Calculations on the cesium protactinium uranium sulfide Cs₂PaU₂S₆ in C2/m, no. 12 with r2SCAN+rVV10 yield a calculated band-gap energy of 0.23 eV.

With r2SCAN + SOC, we obtain for hafnium trisulfide in P2₁/m, no. 11 an intrinsic thermopower at 900 K of -327 μV/K.

With r2SCAN + SOC, we obtain for Ge4 Se9 in Pca2₁, no. 29 a spin-splitting energy ΔE (VB) of 0.00 meV, a valence-band linear Rashba/Dresselhaus spin-splitting coefficient of 0.11 eV Å, a spin-orbit-induced spin splitting in the conduction band of 8 meV and a conduction-band spin-splitting constant α of 0.15 eV Å.

With vdW-DF-C09, we obtain for the calcium silver selenide CaAg₂Se₂ in P3̄m1, no. 164 a lowest zone-center optical phonon frequency (negative if imaginary) of 70.93 cm-1.

With r2SCAN+U+rVV10, we obtain for nickel(II) hexafluoroantimonate in P1̄, no. 2 a single-crystal elastic constant C44 of 22.8 GPa, a single-crystal elastic constant C55 of 24.7 GPa, a single-crystal elastic constant C66 of 21.2 GPa, a single-crystal elastic constant C14 of -5.4 GPa, a single-crystal elastic constant C15 of -3.0 GPa and a single-crystal elastic constant C16 of 1.7 GPa.

Calculations on intermetallic Pd₂Ni in I4/mmm, no. 139 with PBEsol+DMFT yield a largest persistent d-electron local moment in the paramagnet of 0.736 μ_B and a largest instantaneous d-shell moment m_inst of 1.068 μ_B.

Calculations on intermetallic Ir₃GaAl₂ in P4/mmm, no. 123 with DFT-r2SCAN yield a N(E_F) with SOC of 0.21 per eV per atom.

With DFT-r2SCAN, we obtain for Ga2Si2O7 in P21/c a band center of the strongest IR absorption of 836 cm-1, an integrated intensity of the strongest infrared absorption band of 1799 km/mol, a total infrared absorption intensity of 8270 km/mol and an ω_LO,max of 1237 cm-1.

Calculations on the lanthanum silver telluride LaAgTe in P4/nmm, no. 129 with DFT-r2SCAN yield a density of states N(E) averaged over approximately E_F ± 0.2 eV of 0.226 states/eV per atom.

With DFT-r2SCAN, we obtain for the dysprosium cadmium germanide Dy₂CdGe₂ in P4/mbm, no. 127 a ΔH_f of -0.82 eV atom⁻¹.

With r2SCAN with HSE06 band edges, we obtain for zirconium replacing samarium in barium samarium platinum oxide BaSm₂PtO₅ in P4/mbm, no. 127 (growth conditions most conducive to defect formation) a formation energy in the +1 charge state with the Fermi level at the valence band maximum of 0.28 eV, a formation energy in the 0 charge state with the Fermi level at the valence band maximum of 2.90 eV, a formation energy in the -1 charge state with the Fermi level at the valence band maximum of 6.62 eV, a formation energy in the -2 charge state with the Fermi level at the valence band maximum of 9.94 eV and a formation energy in the -3 charge state with the Fermi level at the valence band maximum of 13.26 eV.

With r2SCAN+rVV10 shifted to the HSE06 gap, we obtain for Br1 Cl4 Li1 in P1̄, no. 2 a RI at 589 nm (vibration direction 55° from a) of 1.61, a refractive index at 589 nm in a direction 26° from the b axis of 2.50 and a refractive index at 589 nm at 11° to the c axis of 2.80.

Calculations on the barium mercury bismuth arsenide Ba₂HgBiAs in Cmc2₁, no. 36 with r2SCAN+rVV10 yield a nearest-neighbour bond length d(Hg–As) of 2.82 Å, a nearest-neighbour bond length d(Hg–Bi) of 3.15 Å and a nearest-neighbour bond length d(Ba–As) of 3.18 Å.

With DFT-r2SCAN, we obtain for a dilute Si solute in η-Mo3Fe3N in Fd-3m (remark: it replaces Fe; with a chemical potential of 0.0 eV for the replaced atom) a heat of solution with respect to the pure elemental solute of -1.88 eV.

With DFT-r2SCAN, we obtain for As4 P1 S3 Sc8 in R3̄m, no. 166 a temperature coefficient of resistivity at room temperature of 0.39 % per K, an electrical resistivity at 77 K of 1.6 μΩ cm, a resistivity of a 8 nm nanowire along the most favorable of the three axes at room temperature of 40 μΩ cm, a 300 K current-weighted mean free path of conduction electrons of 10 nm, a Drude relaxation time at room temperature of 14 fs and an electronic heat conductivity λ_e at room temperature by the Wiedemann–Franz–Lorenz law of 43 W/m-K.

With r2SCAN+rVV10, we obtain for Rh1 Sb1 Se4 in C2/m, no. 12 (for T = 600 K) a cubic force at classical thermal amplitudes (% of harmonic) of 21, a four-phonon percentage of the total scattering rate of heat-carrying phonons of 9 and a wave-like tunneling share of κ_L in percent of 1.

With DFT-r2SCAN, we obtain for intermetallic AgZn₂Al₃ in Cmc2₁, no. 36 a main component V_zz of the EFG tensor at Ag of -2.97 ×10²¹ V/m², a (V_xx − V_yy)/V_zz at the Ag site of 0.55, a main component V_zz of the EFG tensor at Zn of 1.29 ×10²¹ V/m², a (V_xx − V_yy)/V_zz at the Zn site of 0.89, an unsigned quadrupole coupling constant (QCC) of Zn of 3.80 MHz and a highest zero-field quadrupole resonance frequency of the Zn nuclei of 1.02 MHz.

Calculations on intermetallic LaPtIn in Pnma, no. 62 with DFT-r2SCAN yield a main component V_zz of the EFG tensor at La of 8.24 ×10²¹ V/m², a (V_xx − V_yy)/V_zz at the La site of 0.51, an unsigned quadrupole coupling constant (QCC) of La of 41.1 MHz, a highest zero-field quadrupole resonance frequency of the La nuclei of 8.56 MHz, a main component V_zz of the EFG tensor at In of -7.34 ×10²¹ V/m² and a (V_xx − V_yy)/V_zz at the In site of 0.80.

With DFT-r2SCAN, we obtain for intermetallic PtCuAu₂ in P4mm, no. 99 a mean imaginary part of the interband dielectric function from 800 to 2500 nm of 30.

Calculations on the potassium cerium actinium sulfide K₃CeAc₂S₆ in C2/m, no. 12 with r2SCAN+rVV10 shifted to the HSE06 gap yield a long-wavelength limit of the optical refractive index n_∞ of 1.96, a high-frequency dielectric constant of 3.82, a 589 nm refractive index of 2.00, an optical anisotropy Δn in the long-wavelength limit of 0.084, a birefringence Δn at 589 nm of 0.095 and an Abbe's number of 29.

Calculations on the potassium lithium arsenide KLi₂As in Pmmn, no. 59 (for T = 300 K) with DFT-r2SCAN yield a cubic force at classical thermal amplitudes (% of harmonic) of 23, a four-phonon percentage of the total scattering rate of heat-carrying phonons of 15 and a wave-like tunneling share of κ_L in percent of 4.

With r2SCAN+rVV10, we obtain for the scandium aluminum telluride Sc₃AlTe₆ in P1̄, no. 2 (non-spin-polarized) a ρ of 5.02 g/cm3 and a cohesive energy of 4.30 eV atom⁻¹.

Calculations on Y4SnGeTe2 in I-4m2 with r2SCAN+rVV10 yield a ρλ along the worst axis of 102 ×10⁻¹⁶ Ω m².

Calculations on the potassium sodium silver fluoride KNaAgF₆ in C2, no. 5 with DFT-r2SCAN yield an E above hull of 25 meV/atom, a cohesive energy of 3.07 eV atom⁻¹ and a ρ of 3.04 g/cm3.